First-principles data

Q: What does r2SCAN give for tetragonal MgCuAs in P4/nmm?
A: The volume of the unit cell is 98.34 Å³, the number of formula units Z is 2 and the volume per atom is 16.39 Å³.

Q: What does r²SCAN+rVV10 give for CoSiTe4 in P21?
A: The unit cell volume (Z = 2) is 308.9 Å³.

Task: estimate the rev-vdW-DF2 result for CuI2 in C2/m.
Answer: conventional cell volume (Z = 2) 185.0 Å³

Task: estimate the r2SCAN result for monoclinic NaAlSeS in C2/c.
Answer: cell volume 1476 Å³ and number of formula units Z 16

Q: What does r²SCAN+rVV10 give for monoclinic Rh₅Pb in P2/m?
A: The cell volume V (6 atoms) is 89.59 Å³.

Q: What does GFN1-xTB (tight binding) give for Co3RuSi8 in Pm-3m?
A: The cell volume V (Z = 1) is 172.7 Å³.

Task: estimate the rev-vdW-DF2 result for rhombohedral SnBiSbTe₄ in R3m.
Answer: unit cell volume (hexagonal axes) 701.0 Å³ and number of formula units Z 3

Task: estimate the HSEsol result for KEuSiS4 in P21.
Answer: volume of the conventional unit cell (14 atoms) 346.9 Å³ and volume per atom 24.78 Å³

Task: estimate the B3LYP result for Pd2Si in P-62m.
Answer: conventional cell volume 132.8 Å³, number of atoms in the cell 9 and volume per atom 14.75 Å³

Task: estimate the PBEsol result for Hg6S4SeTe in P3m1.
Answer: volume of the unit cell 329.7 Å³, number of atoms in the cell 12 and volume per atom 27.48 Å³

Q: What does r2SCAN give for rhombohedral LaMn₂AcO₆ in R32?
A: The cell volume V (hexagonal axes, 30 atoms) is 367.5 Å³.

Q: What does PBEsol give for rhombohedral Hg₆Sb₃As in R3̄m?
A: The unit cell volume (hexagonal axes) is 882.0 Å³ and the number of atoms in the cell is 30.

Task: estimate the HSE06 result for monoclinic CuBi₂F₈ in C2/m.
Answer: cell volume V (22 atoms) 318.6 Å³ and volume per atom 14.48 Å³

Task: estimate the r2SCAN result for AgAlTe2 in P-4m2.
Answer: volume of the conventional unit cell (Z = 1) 122.8 Å³

Q: What does r2SCAN give for calcite-type CoCO₃ (remark: not the ground state)?
A: The volume of the conventional unit cell (hexagonal axes, 30 atoms) is 277.4 Å³.

Q: What does r2SCAN give for orthorhombic K₃LaBi₂ in Ibam?
A: The unit-cell volume is 1152 Å³ and the number of formula units Z is 4.